First-principles data

| Compound | Space group | Method | Remark | Result |
|---|---|---|---|---|
| Ba3Ge2Si2 | Immm | DFT-PBEsol | - | cell volume V (Z = 2) 398.4 Å³ |
| BeBi2Ti4 | I4/mcm | DFT-r2SCAN | - | cell volume V (28 atoms) 541.0 Å³ |
| BaHf2O6Sr | Imm2 | DFT-PBE | - | cell volume V 290.4 Å³; number of atoms in the cell 20 |
| Ni9Zn2Ga4Al3 | P31m | DFT-r2SCAN | - | cell volume V 211.9 Å³; number of formula units Z 1 |
| Co8Mn | I4/mmm | DFT-PBEsol | - | cell volume V (18 atoms) 190.9 Å³ |
| lithium metagallate | I41/amd | DFT-r2SCAN | - | cell volume V 138.6 Å³; number of formula units Z 4 |
| Ge2SiTi3Zr3 | P-62m | r²SCAN+D3(BJ)+SOC | - | cell volume V (9 atoms) 158.9 Å³ |
| Ga6SSe5 | Cm | PBE+D3(BJ) | - | cell volume V 574.9 Å³; number of atoms in the cell 24 |
| chalcopyrite AISe | - | HSEsol | - | cell volume V 434.7 Å³; number of formula units Z 4 |
| AgAl3Ba | I4mm | HSEsol | - | cell volume V (Z = 2) 228.5 Å³ |
| MgMn2O6Pb | R3 | DFT-r2SCAN | - | cell volume V (hexagonal axes) 319.2 Å³; number of formula units Z 3; volume per atom 10.64 Å³ |
| PtNiGa2 | P4/mmm | MACE-MPA-0 (machine-learned potential) | doubtful: it relaxed to a cell whose proportions differ from the given one's by over 8% | cell volume V 55.52 Å³; number of atoms in the cell 4; volume per atom 13.88 Å³ |
| BaRb2Sb2Sr | P-4m2 | DFT (LDA) | - | cell volume V 263.4 Å³; number of formula units Z 1 |
| AgIr7 | P4/mmm | HSE12s+SOC | - | cell volume V 114.9 Å³; number of atoms in the cell 8 |
| Cd2CrMoO8 | I-4m2 | DFT-PBE | doubtful | cell volume V (24 atoms) 341.3 Å³ |
| CaGe2Ru2 | I4/mmm | HISS | - | cell volume V 178.0 Å³; number of atoms in the cell 10 |
| ClNaO4 | P42/nmc | MACE-MPA-0 (machine-learned potential) | - | cell volume V 177.7 Å³; number of formula units Z 2 |
| AlGa2O6Sc | R3 | SevenNet-l3i5 (machine-learned potential) | - | cell volume V (hexagonal axes) 306.6 Å³; number of atoms in the cell 30 |
| Al3Ga2InN6 | P3m1 | PET-OMat-S (machine-learned potential) | - | cell volume V (Z = 1) 142.2 Å³ |
| barium zinc oxysulfide | P63mc | DFT-PBEsol | - | cell volume V 166.7 Å³; number of atoms in the cell 8 |
| Ga2GeSe | I-42d | DFT-HSE06 | - | cell volume V (16 atoms) 384.4 Å³ |
| GeMoO6Ti | C2/m | r²SCAN+U | - | cell volume V 373.3 Å³; number of formula units Z 4 |
| AgGaZr4 | I422 | r²SCAN+SOC | - | cell volume V 249.5 Å³; number of atoms in the cell 12; volume per atom 20.79 Å³ |
| NiRuSi4 | P4/mmm | SevenNet-0 (machine-learned potential) | - | cell volume V (6 atoms) 85.62 Å³ |
| O6Sr2TiZr | P4mm | DFT-PBEsol | - | cell volume V 130.2 Å³; number of formula units Z 1 |
| CSi4 | I41/amd | DFT (LDA) | - | cell volume V 304.6 Å³; number of atoms in the cell 20 |
| ordered MgP0.5Sb1.5 | Cmc21 | DFT-PBEsol | - | cell volume V (24 atoms) 735.3 Å³ |
| ZnAl2Te4 | I-4 | DFT-HSE06 | - | cell volume V 435.3 Å³; number of formula units Z 2; volume per atom 31.09 Å³ |
| WMoO6 | P4/mmm | DFT-PBE | - | cell volume V (8 atoms) 112.5 Å³ |
| Ga4NPSb2 | Amm2 | r²SCAN+SOC | - | cell volume V (Z = 2) 346.1 Å³ |
| RbGa3 | I-4m2 | DFT-PBE | - | cell volume V 630.3 Å³; number of atoms in the cell 24 |
| Sc4Mg3 | I4/mmm | r²SCAN+rVV10 | - | cell volume V (14 atoms) 332.1 Å³ |